DFT results

[r²SCAN] α-FeSi₂ on a ZnTe(001) substrate: energy per unit interface area = 1.73 J/m^2
[r²SCAN] Ta₃Sn on an AlN(0001) substrate: energy per unit interface area = 2.19 J/m^2